crystal, space group, method, result
Ba2Ir3O8, C2/m, r2SCAN meta-GGA, root-mean-square displacement of oxygen atoms along a at 298 K 0.103 Å; rms displacement u_rms of O along [010] at T = 298 K 0.086 Å; rms thermal displacement of O atoms parallel to c at 298 K 0.088 Å
CFKMnO3, #188, r2SCAN+U, rms thermal displacement of O atoms parallel to c at 298 K 0.158 Å; root-mean-square displacement of oxygen perpendicular to the c axis at 298 K 0.115 Å; rms thermal displacement of F atoms parallel to c at 298 K 0.093 Å; root-mean-square displacement of fluorine perpendicular to the c axis at 298 K 0.204 Å
olivine GeLiO4Sc, -, r2SCAN meta-GGA, root-mean-square displacement of germanium atoms along a at 298 K 0.066 Å; rms displacement u_rms of Ge along [010] at T = 298 K 0.072 Å; rms thermal displacement of Ge atoms parallel to c at 298 K 0.062 Å; root-mean-square displacement of oxygen atoms along a at 298 K 0.089 Å; rms displacement u_rms of O along [010] at T = 298 K 0.091 Å; rms thermal displacement of O atoms parallel to c at 298 K 0.081 Å
Cu4K2Se9Y4, #12, r2SCAN meta-GGA, root-mean-square displacement of copper atoms along a at 298 K 0.129 Å; rms displacement u_rms of Cu along [010] at T = 298 K 0.118 Å; rms thermal displacement of Cu atoms parallel to c at 298 K 0.128 Å; root-mean-square displacement of selenium atoms along a at 298 K 0.096 Å; rms displacement u_rms of Se along [010] at T = 298 K 0.092 Å; rms thermal displacement of Se atoms parallel to c at 298 K 0.100 Å
MgTa2O6, P42/mnm, r2SCAN meta-GGA, rms thermal displacement of Mg atoms parallel to c at 298 K 0.064 Å; root-mean-square displacement of magnesium perpendicular to the c axis at 298 K 0.078 Å; rms thermal displacement of Ta atoms parallel to c at 298 K 0.061 Å; root-mean-square displacement of tantalum perpendicular to the c axis at 298 K 0.084 Å; rms thermal displacement of O atoms parallel to c at 298 K 0.068 Å; root-mean-square displacement of oxygen perpendicular to the c axis at 298 K 0.076 Å
BiNiO3, #146, r2SCAN+U, rms thermal displacement of Bi atoms parallel to c at 298 K 0.073 Å; root-mean-square displacement of bismuth perpendicular to the c axis at 298 K 0.068 Å; rms thermal displacement of Ni atoms parallel to c at 298 K 0.076 Å; root-mean-square displacement of nickel perpendicular to the c axis at 298 K 0.069 Å; rms thermal displacement of O atoms parallel to c at 298 K 0.090 Å; root-mean-square displacement of oxygen perpendicular to the c axis at 298 K 0.082 Å
PbPuRb2Se4, #10, r2SCAN+rVV10, root-mean-square displacement of rubidium atoms along a at 298 K 0.148 Å; rms displacement u_rms of Rb along [010] at T = 298 K 0.143 Å; rms thermal displacement of Rb atoms parallel to c at 298 K 0.133 Å; root-mean-square displacement of lead atoms along a at 298 K 0.120 Å; rms displacement u_rms of Pb along [010] at T = 298 K 0.122 Å; rms thermal displacement of Pb atoms parallel to c at 298 K 0.123 Å
TlCuZrSe3, Cmcm, r2SCAN meta-GGA, root-mean-square displacement of zirconium atoms along a at 298 K 0.091 Å; rms displacement u_rms of Zr along [010] at T = 298 K 0.112 Å; rms thermal displacement of Zr atoms parallel to c at 298 K 0.117 Å; root-mean-square displacement of selenium atoms along a at 298 K 0.094 Å; rms displacement u_rms of Se along [010] at T = 298 K 0.105 Å; rms thermal displacement of Se atoms parallel to c at 298 K 0.099 Å
Ir3O8Ru, #71, r2SCAN meta-GGA, root-mean-square displacement of oxygen atoms along a at 298 K 0.055 Å; rms displacement u_rms of O along [010] at T = 298 K 0.067 Å; rms thermal displacement of O atoms parallel to c at 298 K 0.065 Å
Br4NbOTl, #5, r2SCAN+rVV10, root-mean-square displacement of thallium atoms along a at 298 K 0.241 Å; rms displacement u_rms of Tl along [010] at T = 298 K 0.150 Å; rms thermal displacement of Tl atoms parallel to c at 298 K 0.157 Å; root-mean-square displacement of niobium atoms along a at 298 K 0.129 Å; rms displacement u_rms of Nb along [010] at T = 298 K 0.078 Å; rms thermal displacement of Nb atoms parallel to c at 298 K 0.110 Å
GeSeS, P21/c, r2SCAN+rVV10, root-mean-square displacement of germanium atoms along a at 298 K 0.143 Å; rms displacement u_rms of Ge along [010] at T = 298 K 0.128 Å; rms thermal displacement of Ge atoms parallel to c at 298 K 0.116 Å; root-mean-square displacement of selenium atoms along a at 298 K 0.139 Å; rms displacement u_rms of Se along [010] at T = 298 K 0.138 Å; rms thermal displacement of Se atoms parallel to c at 298 K 0.155 Å
pyroxene Ge2NaO6V, -, r2SCAN+U, root-mean-square displacement of sodium atoms along a at 298 K 0.123 Å; rms displacement u_rms of Na along [010] at T = 298 K 0.100 Å; rms thermal displacement of Na atoms parallel to c at 298 K 0.112 Å; root-mean-square displacement of germanium atoms along a at 298 K 0.063 Å; rms displacement u_rms of Ge along [010] at T = 298 K 0.069 Å; rms thermal displacement of Ge atoms parallel to c at 298 K 0.067 Å
ordered BeSe0.5S0.5, #122, r2SCAN meta-GGA, rms thermal displacement of Be atoms parallel to c at 298 K 0.088 Å; root-mean-square displacement of beryllium perpendicular to the c axis at 298 K 0.087 Å; rms thermal displacement of Se atoms parallel to c at 298 K 0.072 Å; root-mean-square displacement of selenium perpendicular to the c axis at 298 K 0.071 Å; rms thermal displacement of S atoms parallel to c at 298 K 0.073 Å; root-mean-square displacement of sulfur perpendicular to the c axis at 298 K 0.072 Å
HRb2SbSn, #11, r2SCAN+rVV10, root-mean-square displacement of rubidium atoms along a at 298 K 0.173 Å; rms displacement u_rms of Rb along [010] at T = 298 K 0.169 Å; rms thermal displacement of Rb atoms parallel to c at 298 K 0.182 Å; root-mean-square displacement of tin atoms along a at 298 K 0.153 Å; rms displacement u_rms of Sn along [010] at T = 298 K 0.151 Å; rms thermal displacement of Sn atoms parallel to c at 298 K 0.152 Å
ZnGeN2, P21/c, r2SCAN meta-GGA, root-mean-square displacement of nitrogen atoms along a at 298 K 0.069 Å; rms displacement u_rms of N along [010] at T = 298 K 0.067 Å; rms thermal displacement of N atoms parallel to c at 298 K 0.066 Å
gamma-N5P3, -, r2SCAN meta-GGA, root-mean-square displacement of phosphorus atoms along a at 298 K 0.042 Å; rms displacement u_rms of P along [010] at T = 298 K 0.055 Å; rms thermal displacement of P atoms parallel to c at 298 K 0.054 Å; root-mean-square displacement of nitrogen atoms along a at 298 K 0.050 Å; rms displacement u_rms of N along [010] at T = 298 K 0.070 Å; rms thermal displacement of N atoms parallel to c at 298 K 0.067 Å
X2-Er2O5Si, #15, r2SCAN meta-GGA, root-mean-square displacement of oxygen atoms along a at 298 K 0.087 Å; rms displacement u_rms of O along [010] at T = 298 K 0.087 Å; rms thermal displacement of O atoms parallel to c at 298 K 0.090 Å
CaMgTe2, #166, r2SCAN+rVV10, rms thermal displacement of Ca atoms parallel to c at 298 K 0.112 Å; root-mean-square displacement of calcium perpendicular to the c axis at 298 K 0.109 Å; rms thermal displacement of Mg atoms parallel to c at 298 K 0.129 Å; root-mean-square displacement of magnesium perpendicular to the c axis at 298 K 0.126 Å; rms thermal displacement of Te atoms parallel to c at 298 K 0.099 Å; root-mean-square displacement of tellurium perpendicular to the c axis at 298 K 0.101 Å
ordered Mg0.25Hg0.25Cd0.5Se, #121, r2SCAN+rVV10, rms thermal displacement of Mg atoms parallel to c at 298 K 0.134 Å; root-mean-square displacement of magnesium perpendicular to the c axis at 298 K 0.135 Å; rms thermal displacement of Hg atoms parallel to c at 298 K 0.176 Å; root-mean-square displacement of mercury perpendicular to the c axis at 298 K 0.179 Å; rms thermal displacement of Cd atoms parallel to c at 298 K 0.148 Å; root-mean-square displacement of cadmium perpendicular to the c axis at 298 K 0.149 Å
ordered Ba0.5Sr0.5AgSeF, #99, r2SCAN meta-GGA, rms thermal displacement of Ag atoms parallel to c at 298 K 0.143 Å; root-mean-square displacement of silver perpendicular to the c axis at 298 K 0.150 Å; rms thermal displacement of Ba atoms parallel to c at 298 K 0.106 Å; root-mean-square displacement of barium perpendicular to the c axis at 298 K 0.091 Å; rms thermal displacement of Sr atoms parallel to c at 298 K 0.107 Å; root-mean-square displacement of strontium perpendicular to the c axis at 298 K 0.099 Å
Nd2MgSnO6, P21/c, r2SCAN meta-GGA, root-mean-square displacement of neodymium atoms along a at 298 K 0.069 Å; rms displacement u_rms of Nd along [010] at T = 298 K 0.067 Å; rms thermal displacement of Nd atoms parallel to c at 298 K 0.069 Å; root-mean-square displacement of magnesium atoms along a at 298 K 0.069 Å; rms displacement u_rms of Mg along [010] at T = 298 K 0.070 Å; rms thermal displacement of Mg atoms parallel to c at 298 K 0.067 Å
Ca6Se5, #12, r2SCAN+rVV10, root-mean-square displacement of calcium atoms along a at 298 K 0.102 Å; rms displacement u_rms of Ca along [010] at T = 298 K 0.102 Å; rms thermal displacement of Ca atoms parallel to c at 298 K 0.102 Å; root-mean-square displacement of selenium atoms along a at 298 K 0.094 Å; rms displacement u_rms of Se along [010] at T = 298 K 0.093 Å; rms thermal displacement of Se atoms parallel to c at 298 K 0.094 Å
Pd2Te3, P-3m1, r2SCAN+rVV10, rms thermal displacement of Pd atoms parallel to c at 298 K 0.097 Å; root-mean-square displacement of palladium perpendicular to the c axis at 298 K 0.100 Å; rms thermal displacement of Te atoms parallel to c at 298 K 0.106 Å; root-mean-square displacement of tellurium perpendicular to the c axis at 298 K 0.099 Å
O12Rb2TeW3, #159, r2SCAN meta-GGA, rms thermal displacement of Rb atoms parallel to c at 298 K 0.162 Å; root-mean-square displacement of rubidium perpendicular to the c axis at 298 K 0.187 Å; rms thermal displacement of W atoms parallel to c at 298 K 0.097 Å; root-mean-square displacement of tungsten perpendicular to the c axis at 298 K 0.073 Å; rms thermal displacement of Te atoms parallel to c at 298 K 0.085 Å; root-mean-square displacement of tellurium perpendicular to the c axis at 298 K 0.092 Å
NiO3Se, #62, r2SCAN+U, root-mean-square displacement of oxygen atoms along a at 298 K 0.083 Å; rms displacement u_rms of O along [010] at T = 298 K 0.077 Å; rms thermal displacement of O atoms parallel to c at 298 K 0.076 Å
AuNaO8S2, #14, r2SCAN meta-GGA, root-mean-square displacement of sodium atoms along a at 298 K 0.257 Å; rms displacement u_rms of Na along [010] at T = 298 K 0.210 Å; rms thermal displacement of Na atoms parallel to c at 298 K 0.146 Å; root-mean-square displacement of gold atoms along a at 298 K 0.089 Å; rms displacement u_rms of Au along [010] at T = 298 K 0.135 Å; rms thermal displacement of Au atoms parallel to c at 298 K 0.115 Å
ordered Cd0.5Zn0.5GeAs2, #82, r2SCAN meta-GGA, rms thermal displacement of Cd atoms parallel to c at 298 K 0.122 Å; root-mean-square displacement of cadmium perpendicular to the c axis at 298 K 0.116 Å; rms thermal displacement of Zn atoms parallel to c at 298 K 0.115 Å; root-mean-square displacement of zinc perpendicular to the c axis at 298 K 0.114 Å; rms thermal displacement of Ge atoms parallel to c at 298 K 0.089 Å; root-mean-square displacement of germanium perpendicular to the c axis at 298 K 0.093 Å
Ag2CdGeS4, #121, r2SCAN meta-GGA, rms thermal displacement of S atoms parallel to c at 298 K 0.125 Å; root-mean-square displacement of sulfur perpendicular to the c axis at 298 K 0.132 Å
Zn2BeO3, Imm2, r2SCAN meta-GGA, root-mean-square displacement of oxygen atoms along a at 298 K 0.077 Å; rms displacement u_rms of O along [010] at T = 298 K 0.072 Å; rms thermal displacement of O atoms parallel to c at 298 K 0.074 Å
CrVO4-type O4PTl, -, r2SCAN meta-GGA, root-mean-square displacement of oxygen atoms along a at 298 K 0.111 Å; rms displacement u_rms of O along [010] at T = 298 K 0.112 Å; rms thermal displacement of O atoms parallel to c at 298 K 0.097 Å
SrLaCrO4, I4mm, r2SCAN+U, rms thermal displacement of Sr atoms parallel to c at 298 K 0.060 Å; root-mean-square displacement of strontium perpendicular to the c axis at 298 K 0.078 Å; rms thermal displacement of La atoms parallel to c at 298 K 0.057 Å; root-mean-square displacement of lanthanum perpendicular to the c axis at 298 K 0.074 Å; rms thermal displacement of Cr atoms parallel to c at 298 K 0.061 Å; root-mean-square displacement of chromium perpendicular to the c axis at 298 K 0.049 Å
Co3Cr4O24P6, #2, r2SCAN+U, root-mean-square displacement of cobalt atoms along a at 298 K 0.073 Å; rms displacement u_rms of Co along [010] at T = 298 K 0.069 Å; rms thermal displacement of Co atoms parallel to c at 298 K 0.077 Å; root-mean-square displacement of chromium atoms along a at 298 K 0.057 Å; rms displacement u_rms of Cr along [010] at T = 298 K 0.059 Å; rms thermal displacement of Cr atoms parallel to c at 298 K 0.057 Å